{"formula": "orthorhombic Y2Mg3Au9", "sg": "C222", "xc": "r2SCAN meta-GGA", "absorption of a small sphere in water (400 to 700 nm) [μm²/μm³]": 20, "absorption of a small sphere in water (700 to 1350 nm) [μm²/μm³]": 4.9}
{"formula": "tetragonal BiUTe", "sg": "P4/nmm", "xc": "r2SCAN+rVV10", "absorption of a small sphere in water (400 to 700 nm) [μm²/μm³]": 15, "absorption of a small sphere in water (700 to 1350 nm) [μm²/μm³]": 7.6}
{"formula": "rhombohedral LaMgAu4Sn2", "sg": "R-3m", "xc": "r2SCAN meta-GGA", "absorption of a small sphere in water (400 to 700 nm) [μm²/μm³]": 16, "absorption of a small sphere in water (700 to 1350 nm) [μm²/μm³]": 3.8}
{"formula": "monoclinic BaIn3Sn2", "sg": "C2/m", "xc": "r2SCAN meta-GGA", "absorption of a small sphere in water (400 to 700 nm) [μm²/μm³]": 12, "absorption of a small sphere in water (700 to 1350 nm) [μm²/μm³]": 3.6}
{"formula": "LiLuPtPb", "sg": "F-43m", "xc": "r2SCAN meta-GGA", "absorption of a small sphere in water (400 to 700 nm) [μm²/μm³]": 8.8, "absorption of a small sphere in water (700 to 1350 nm) [μm²/μm³]": 2.3}
{"formula": "monoclinic Ag7In2Ga2", "sg": "C2/m", "xc": "r2SCAN meta-GGA", "absorption of a small sphere in water (400 to 700 nm) [μm²/μm³]": 12, "absorption of a small sphere in water (700 to 1350 nm) [μm²/μm³]": 2.5}
{"formula": "tetragonal Ta2Rh2Au", "sg": "P4/mbm", "xc": "r2SCAN meta-GGA", "absorption of a small sphere in water (400 to 700 nm) [μm²/μm³]": 11, "absorption of a small sphere in water (700 to 1350 nm) [μm²/μm³]": 5.1}
{"formula": "orthorhombic Mg6RhAu5", "sg": "Cmmm", "xc": "r2SCAN meta-GGA", "absorption of a small sphere in water (400 to 700 nm) [μm²/μm³]": 14, "absorption of a small sphere in water (700 to 1350 nm) [μm²/μm³]": 2.8}
{"formula": "orthorhombic Mg2HfPd3", "sg": "Cmmm", "xc": "r2SCAN meta-GGA", "absorption of a small sphere in water (400 to 700 nm) [μm²/μm³]": 26, "absorption of a small sphere in water (700 to 1350 nm) [μm²/μm³]": 5.3}
{"formula": "Y2Sb", "sg": "I4/mmm", "xc": "r2SCAN+rVV10", "absorption of a small sphere in water (400 to 700 nm) [μm²/μm³]": 14, "absorption of a small sphere in water (700 to 1350 nm) [μm²/μm³]": 9.1}
{"formula": "cubic La6In2ON", "sg": "Fm-3m", "xc": "r2SCAN+rVV10", "absorption of a small sphere in water (400 to 700 nm) [μm²/μm³]": 25, "absorption of a small sphere in water (700 to 1350 nm) [μm²/μm³]": 4.2}
{"formula": "cubic TaV4W", "sg": "F-43m", "xc": "r2SCAN meta-GGA", "absorption of a small sphere in water (400 to 700 nm) [μm²/μm³]": 9.1, "absorption of a small sphere in water (700 to 1350 nm) [μm²/μm³]": 2.8}
{"formula": "Ti3Al5", "sg": "Cmmm", "xc": "r2SCAN meta-GGA", "absorption of a small sphere in water (400 to 700 nm) [μm²/μm³]": 15, "absorption of a small sphere in water (700 to 1350 nm) [μm²/μm³]": 5.3}
{"formula": "cubic TaRuRhIn", "sg": "F-43m", "xc": "r2SCAN meta-GGA", "absorption of a small sphere in water (400 to 700 nm) [μm²/μm³]": 6.6, "absorption of a small sphere in water (700 to 1350 nm) [μm²/μm³]": 3.6}
{"formula": "rhombohedral Sc4Pd2CuAu", "sg": "R-3m", "xc": "r2SCAN meta-GGA", "absorption of a small sphere in water (400 to 700 nm) [μm²/μm³]": 29, "absorption of a small sphere in water (700 to 1350 nm) [μm²/μm³]": 7.3}
{"formula": "tetragonal HfZrAg2Ge4", "sg": "P4mm", "xc": "r2SCAN meta-GGA", "absorption of a small sphere in water (400 to 700 nm) [μm²/μm³]": 14, "absorption of a small sphere in water (700 to 1350 nm) [μm²/μm³]": 4.3}